DFT results

With r2SCAN+rVV10, we obtain for melt-quenched amorphous B0.5Si0.5 (2.318 g/cc) (remark: a learned potential made the glass) a harmonic phonon specific heat at 500 K of 1.09 J/(g K) and a harmonic phonon specific heat at 600 K of 1.14 J/(g K).

With r2SCAN+rVV10, we obtain for melt-quenched amorphous Se54Si46 (remark: a learned potential made the glass) a harmonic phonon specific heat at 100 K of 0.232 J/(g K), a harmonic phonon specific heat at 150 K of 0.299 J/(g K), a harmonic phonon specific heat at 200 K of 0.344 J/(g K), a harmonic phonon specific heat at 250 K of 0.373 J/(g K), a harmonic phonon specific heat at 300 K of 0.392 J/(g K) and a harmonic phonon specific heat at 400 K of 0.415 J/(g K).